{"formula": "zinc-blende ZnS", "sg": "#216", "case": "interstitial H atom (H_i), at the allowed chemical potentials that minimize its formation energy", "xc": "r2SCAN with HSE06 band edges", "E_form at the VBM (q = +1) [eV]": 0.42, "E_form at the VBM (q = 0) [eV]": 3.03, "E_form at the VBM (q = -1) [eV]": 4.77}
{"formula": "Sr6CaZr(BO3)6", "sg": "#148", "case": "Zr monovacancy (V_Zr), at the allowed chemical potentials that minimize its formation energy", "xc": "r2SCAN with HSE06 band edges", "E_form at the VBM (q = 0) [eV]": 5.85, "E_form at the VBM (q = -3) [eV]": 10.35, "E_form at the VBM (q = -4) [eV]": 13.06}
{"formula": "chalcopyrite silver aluminum sulfide", "case": "Sm substitutional on Ag, in the growth that favours it most", "xc": "r2SCAN with HSE06 band edges", "E_form at the VBM (q = +2) [eV]": -0.95, "E_form at the VBM (q = +1) [eV]": 1.25, "E_form at the VBM (q = 0) [eV]": 3.99, "E_form at the VBM (q = -1) [eV]": 7.26, "E_form at the VBM (q = -2) [eV]": 10.65}
{"formula": "β-GaS", "sg": "P63/mmc", "case": "Ga vacancy, in the growth that favours it most", "xc": "r2SCAN+rVV10 with HSE06 band edges", "remark": "further charges may be stable", "E_form at the VBM (q = +1) [eV]": 3.28, "E_form at the VBM (q = 0) [eV]": 2.86, "E_form at the VBM (q = -1) [eV]": 3.19, "E_form at the VBM (q = -2) [eV]": 5.67, "E_form at the VBM (q = -3) [eV]": 7.79}
{"formula": "AsSF", "sg": "P21/m", "case": "interstitial F, in the growth that favours it most", "xc": "r2SCAN+rVV10 with HSE06 band edges", "E_form at the VBM (q = +1) [eV]": 0.45, "E_form at the VBM (q = 0) [eV]": 1.37, "E_form at the VBM (q = -1) [eV]": 2.50}
{"formula": "AgSnO(PO4)", "sg": "C2/c", "case": "Dy on Ag's site, in equilibrium with the phases into which the crystal would decompose", "xc": "r2SCAN with HSE06 band edges", "remark": "further charges may be stable", "E_form at the VBM (q = +2) [eV]": -0.73}
{"formula": "pre-perovskite lead(II) titanate", "case": "interstitial Ti (Ti_i), at the allowed chemical potentials that minimize its formation energy", "xc": "r2SCAN with HSE06 band edges", "remark": "further charges may be stable", "E_form at the VBM (q = +3) [eV]": -3.78, "E_form at the VBM (q = +1) [eV]": 1.75}
{"formula": "double perovskite Ba2CaTeO6", "case": "Sb at the Te position (Sb_Te), at the allowed chemical potentials that minimize its formation energy", "xc": "r2SCAN with HSE06 band edges", "E_form at the VBM (q = +1) [eV]": 0.43, "E_form at the VBM (q = 0) [eV]": 0.45, "E_form at the VBM (q = -1) [eV]": 1.54}
{"formula": "aluminium trifluoride (AlF3)", "sg": "#63", "case": "interstitial H atom (H_i), at the allowed chemical potentials that minimize its formation energy", "xc": "r2SCAN with HSE06 band edges", "E_form at the VBM (q = +1) [eV]": -3.05, "E_form at the VBM (q = 0) [eV]": 3.75, "E_form at the VBM (q = -1) [eV]": 11.31}
{"formula": "orthorhombic dicalcium silicide", "case": "Ni at the Ca position (Ni_Ca), 4c position, (x, y, z) = (0.15, 0.25, 0.58), growth chemical potentials minimizing the defect's E_form", "xc": "r2SCAN with HSE06 band edges", "E_form at the VBM (q = +3) [eV]": 2.81, "E_form at the VBM (q = +2) [eV]": 2.30, "E_form at the VBM (q = +1) [eV]": 2.04, "E_form at the VBM (q = 0) [eV]": 2.03, "E_form at the VBM (q = -1) [eV]": 2.35, "E_form at the VBM (q = -2) [eV]": 3.10}
{"formula": "fergusonite yttrium orthoniobate", "sg": "#15", "case": "O monovacancy (V_O), Wyckoff position 8f (0.25, 0.47, 0.2), at the chemical potential limit most favorable to the defect", "xc": "r2SCAN with HSE06 band edges", "remark": "further charges may be stable", "E_form at the VBM (q = +2) [eV]": -5.48, "E_form at the VBM (q = +1) [eV]": -2.20, "E_form at the VBM (q = 0) [eV]": 1.64, "E_form at the VBM (q = -1) [eV]": 6.30}
{"formula": "Cu2MgTiS4", "sg": "#121", "case": "Al at the Mg position (Al_Mg), at the allowed chemical potentials that minimize its formation energy", "xc": "r2SCAN with HSE06 band edges", "remark": "further charges may be stable", "E_form at the VBM (q = +1) [eV]": -0.49, "E_form at the VBM (q = 0) [eV]": 1.11}
{"formula": "cubic perovskite caesium calcium fluoride", "sg": "#221", "case": "Na at the Ca position (Na_Ca), at the allowed chemical potentials that minimize its formation energy", "xc": "r2SCAN with HSE06 band edges", "remark": "further charges may be stable", "E_form at the VBM (q = 0) [eV]": 0.43, "E_form at the VBM (q = -1) [eV]": 2.92}
{"formula": "RbNaS", "sg": "#129", "case": "interstitial Na (Na_i), at the allowed chemical potentials that minimize its formation energy", "xc": "r2SCAN+rVV10 with HSE06 band edges", "E_form at the VBM (q = +1) [eV]": -1.53, "E_form at the VBM (q = 0) [eV]": 1.86}
{"formula": "BaMg3TiN4", "sg": "#8", "case": "Mg monovacancy (V_Mg), 2a site (0.37, 0, 0.19), most favorable growth conditions for the defect", "xc": "r2SCAN with HSE06 band edges", "remark": "further charges may be stable", "E_form at the VBM (q = +4) [eV]": 1.36, "E_form at the VBM (q = +3) [eV]": 2.28, "E_form at the VBM (q = +1) [eV]": 4.41, "E_form at the VBM (q = -1) [eV]": 5.54}
{"formula": "RhPSe", "sg": "#198", "case": "Cl at the Se position (Cl_Se), at the allowed chemical potentials that minimize its formation energy", "xc": "r2SCAN with HSE06 band edges", "remark": "further charges may be stable", "E_form at the VBM (q = +1) [eV]": 0.39, "E_form at the VBM (q = 0) [eV]": 2.04}